## CuIr$_{3}$Ti$_{4}$ (Fmmm), recoil-free γ-ray resonance absorption by iridium-193
r2SCAN results
mean IS (vs. metallic Ir): 1.70 mm/s

## A15 V3Au (Pm-3n), As substituting for Au, 1 in 8
r2SCAN results
substitutional energy: -1.98 eV

## TiAlN$_{2}$ (001) (P4/mmm) [rock salt (100)] on a Mo (100) (Im$\bar{3}$m) substrate
r²SCAN+rVV10 results
ideal work of separation: 3.92 J/m^2
minimum distance across the interface d$_{min}$: 2.33 Å
interfacial contact potential: -2.28 eV

## LaCd (110) (Pm$\bar{3}$m) on a ScAlN$_{2}$ (110) (Pmc2$_{1}$) [wurtzite (10-10)] substrate
r²SCAN+rVV10 results
minimum distance across the interface d$_{min}$: 2.30 Å
interface dipole potential: 0.88 eV

## Cd$_{5}$MgS$_{4}$Te$_{2}$ (P3m1)
PET-OMat-S (machine-learned potential) results
formation energy: -0.67 eV atom⁻¹

## Pd (110) (Fm$\bar{3}$m) on a BAs (110) (F$\bar{4}$3m) substrate
r²SCAN+rVV10 results
minimum distance across the interface d$_{min}$: 2.07 Å
interface dipole potential: -0.280 eV

## GdKTe$_{2}$ (R$\bar{3}$m)
r²SCAN+rVV10 results
highest spin moment in any atom-centred sphere: 7.03 μB

## TaB (Cmcm), electrons
r²SCAN with spin–orbit coupling results
remark: The undoped crystal's own electrons and holes change the coefficient by 10 μV/K or more up to 10²¹ per cm³ at 300 K, up to 10²¹ at 600 K and up to 10²¹ at 900 K, and the second set's often at heavier doping and lower temperature too. Those values hang on the overlap, and on giving electrons and holes the same relaxation time. r2SCAN can close a real gap. HSE06 gives these bands no gap
Seebeck coefficient S at T = 900 K and doping concentration 1e+18 cm⁻³: -34 μV K⁻¹
Seebeck coefficient S at T = 900 K and doping concentration 1e+19 cm⁻³: -34 μV K⁻¹
Seebeck coefficient S at T = 900 K and doping concentration 1e+20 cm⁻³: -34 μV K⁻¹
Seebeck coefficient S at T = 900 K and doping concentration 1e+21 cm⁻³: -32 μV K⁻¹

## Y2ScInN4 (Cmmm)
optB88-vdW results
cell volume per atom: 13.7 Å^3/atom

## Pt$_{6}$SiSnSr$_{2}$ (C2/m)
r2SCAN results
cell volume per atom: 21.6 Å^3/atom

## CoCrO$_{6}$W (P4$_{2}$nm)
r²SCAN+U results
B/G: 1.88
longitudinal acoustic velocity: 7.28 km/s
shear-wave speed c$_{s}$: 4.06 km/s
Debye sound velocity v$_{D}$: 4.52 km/s
Debye temp.: 624 K
κ$_{min}$: 1.8 W/(m K)

## NbCoMo4 (Cmm2)
PBEsol results
cell volume per atom: 14.8 Å^3/atom

## ZnCN$_{2}$ (110) (I$\bar{4}$2d)/Si (100) (Fd$\bar{3}$m), coincidence cell 2
r²SCAN+rVV10 with HSE06 band edges results
E$_{v}$(film) - E$_{v}$(substrate): -2.66 eV
E$_{c}$(film) - E$_{c}$(substrate): 1.15 eV

## CrMnV$_{4}$ (P4/mmm), (110)-oriented surface, film 4.1 angstroms in thickness
r²SCAN+rVV10 results
average DOS within approximately ±0.2 eV of the Fermi level: 1.520 states/eV per atom

## ZrTi3Te8 (R-3m)
r²SCAN+rVV10 results
out-of-plane distance between a layer's outermost nuclei: 3.49 Å
single-layer strain on separation from the parent crystal: 0.0 %
bulk interlayer spacing: 6.92 Å
minimum interatomic separation between neighbouring layers: 4.05 Å

## Au$_{4}$CaGaZn$_{2}$ (R$\bar{3}$m)
r2SCAN results
imaginary part of the dielectric constant due to interband transitions at 3 eV: 6.1
imaginary part of the dielectric constant due to interband transitions at 5 eV: 4.4

## FePd$_{6}$Pt$_{5}$ (Immm)
r2SCAN results
magnetization: 0.44 T
electron spin polarisation at ε$_{F}$: -29 %

## LiP$_{2}$S$_{6}$Sc (P$\bar{3}$1c)
r²SCAN+rVV10 results
formation energy: -1.02 eV atom⁻¹

## Mn$_{2}$O$_{6}$Ti (P$\bar{3}$1m)
r²SCAN+U shifted to the HSE06 gap results
optical absorption edge at 1 μm⁻¹ (direct transitions only): 3.03 eV
calculated absorption onset energy minus bandgap: 0.11 eV
optical absorption edge at 10 μm⁻¹ (direct transitions only): 3.26 eV
absorption coefficient at 589 nm from direct transitions: 0.00 per μm
ideal PCE at 0.5 μm absorber thickness (direct transitions only): 4.1 %

## SbSe$_{2}$SnTe (P2$_{1}$/m)
r²SCAN+rVV10 results
formation energy: -0.25 eV atom⁻¹

## AgGa$_{6}$La (P4/mmm)
r2SCAN results
elastic shear modulus: 36.6 GPa
elastic modulus (E): 94.8 GPa
transverse contraction ratio: 0.29
mass per unit volume: 6.99 g cm⁻³
K: 76.7 GPa
elastic anisotropy index Aᵁ: 0.41

## CoGe4 (I4/mmm)
r2SCAN results
elastic shear modulus: 60.8 GPa
elastic modulus (E): 152 GPa
transverse contraction ratio: 0.25
mass per unit volume: 7.02 g cm⁻³
K: 99.3 GPa

## SrZn2Al4 (Cmmm)
r²SCAN+rVV10 results
formation energy: -0.20 eV atom⁻¹

## Sn2GePb (I-42d)
LDA results
average DOS within approximately ±0.2 eV of the Fermi level: 0.132 states/eV per atom

## Bi$_{4}$Pd$_{3}$RhSr$_{2}$ (P$\bar{4}$m2)
r²SCAN+rVV10 results
L*: 70
CIELAB a* (+ red, − green): 14
CIELAB b* (+ yellow, − blue): 5
CIELAB chroma C*: 15

## pseudobrookite Ga$_{2}$O$_{5}$Ti
r2SCAN results
mean atoms-in-molecules (AIM) basin volume for Ga: 7.3 Å^3
mean atoms-in-molecules (AIM) basin volume for Ti: 7.1 Å^3
mean atoms-in-molecules (AIM) basin volume for O: 13.4 Å^3

## Bi$_{6}$MgO$_{16}$S$_{2}$ (C2)
r2SCAN results
nearest-neighbour S–O distance: 1.46 Å
nearest-neighbour Mg–O distance: 1.96 Å
nearest-neighbour Bi–O distance: 2.11 Å

## Ba$_{2}$Nb$_{5}$O$_{9}$ (P4/mmm)
r2SCAN results
frequency-pressure slope of the highest phonon mode: 7.2 cm-1/GPa
mode Grüneisen parameter of the highest-frequency phonon: 2.21
min. Grüneisen γ (modes ≥ 50 cm-1): -0.85
K: 192 GPa

## Mg4LaGa3 (P4/mmm)
HSE06 results
cell volume per atom: 22.8 Å^3/atom

## GaNb$_{2}$Pd$_{9}$ (P4/mmm)
r2SCAN results
mean atoms-in-molecules (AIM) basin volume for Nb: 12.7 Å^3
mean atoms-in-molecules (AIM) basin volume for Pd: 15.9 Å^3
mean atoms-in-molecules (AIM) basin volume for Ga: 12.7 Å^3

## C4H8BF4LiO (P21/c)
HSE06 results
calculated min. direct gap: 7.56 eV
calculated fundamental gap including spin–orbit effects: 7.56 eV

## GaLaPtSi (Cmcm)
r2SCAN results
44 component of the elastic stiffness tensor in Voigt notation: 61.9 GPa
55 component of the elastic stiffness tensor in Voigt notation: 43.8 GPa
66 component of the elastic stiffness tensor in Voigt notation: 58.9 GPa